DFT results

DFT-r2SCAN predicts that La6CO2N3 (space group C2/m, monoclinic) has a closest La–N contact distance of 2.60 Å, a closest La–C contact distance of 2.65 Å and a closest La–O contact distance of 2.65 Å.
DFT-r2SCAN predicts that KNaGa2H8 (space group R-3m) has an E_hull of 0.0 meV per atom, a cohesive energy of 2.40 eV per atom and a mass density of 2.19 g/cm³.
DFT-r2SCAN predicts that WScB3 (space group Cmcm, orthorhombic) has an imaginary part of the interband dielectric function at 3 eV of 13 and an imaginary part of the interband dielectric function at 5 eV of 11.
r²SCAN+U+rVV10 gives NiFe2Br8 (space group C2/m) an average Ni Bader charge of 1.02 e, an average Fe Bader charge of 1.41 e and an average Br Bader charge of -0.48 e.
DFT-r2SCAN predicts that NaCdPO4 (space group Pnma) (at 600 K) has a heat-carrier mean free path (median) of 7.8 nm, a median speed of heat-carrying phonons of 2.5 km s⁻¹ and a thermal-conductivity-weighted median phonon lifetime of 2.7 ps.
DFT-r2SCAN gives a chemically disordered alloy of Ti3Al0.75In0.25C (space group Pm-3m, cubic) an enthalpy of mixing of -1.7 meV per atom, an interaction parameter Ω of -0.046 eV per shared site, a mass density of 4.64 g/cm³ and a relative volume deviation from Vegard's law of 0.0 %.
r²SCAN+rVV10 gives Ag2KSbBr8 (space group P-1, triclinic) a number of electrons in occupied 5p states per Sb atom of 2.3, a number of electrons in occupied 4p states per Br atom of 5.4 and a mean energy of the filled bromine 4p states measured from the Fermi level of -2.46 eV.
r²SCAN+SOC gives V2BaP2 (space group I4/mmm, tetragonal) an orbital moment μL of V with magnetisation parallel to [1 −1 0] of -0.017 μ_B and a m_orb(V) for M ∥ c of -0.009 μ_B.
DFT-r2SCAN gives V5Cr4 (space group I4/mmm) a V 3d partial density of states at the Fermi level per eV per V atom of 0.89 and a Cr 3d partial density of states at the Fermi level per eV per Cr atom of 0.59.
DFT-r2SCAN predicts that Sn3PdY (space group Cmmm, orthorhombic) has a Fermi-level density of states of 0.27 per eV per atom.
DFT-r2SCAN gives CdSiAs2 (space group Pca21, orthorhombic) a V/N of 23.9 A^3/atom.
r²SCAN with HSE06 band edges gives the V_{Ca} defect in aragonite (CaCO3) (remark: further charges may be stable) a ZPL (e⁻ capture at q = -1) of 4.01 eV, a Franck–Condon relaxation energy on electron trapping by the -1 charge state of 1.45 eV, an average phonon energy ⟨ħω⟩ for electron trapping at a defect of charge -1 of 87 meV, a Huang–Rhys factor (lower bound) for electron capture in the -1 charge state of 16.6, a classical ΔEb for nonradiative electron capture at charge -1 of 1.12 eV and an emission peak energy for radiative electron capture in charge state -1 of 2.55 eV.
PET-OMat-S+D3(BJ) (machine-learned potential) gives AlB4N5 (space group Imm2, orthorhombic) a ΔEf of -1.21 eV per atom.
DFT-r2SCAN predicts that PtNiGe2 (space group Pmc21, orthorhombic) has a CIE 1976 lightness of 79, a redness (a*) of -1, a CIELAB b* of 5 and a chroma C* of 5.
DFT-HSE06 gives KCuInGaTe4 (space group I-4) (remark: doubtful: it relaxed to a cell whose proportions differ from the given one's by over 8%) a V/N of 34.5 A^3/atom.
HSE06+SOC gives n-type carriers in AlWB MAB phase a (PF/τ)_max (300 K) of 6.4 ×10¹⁰ W/(m K² s), a (PF/τ)_max (600 K) of 16 ×10¹⁰ W/(m K² s) and a (PF/τ)_max (900 K) of 21 ×10¹⁰ W/(m K² s).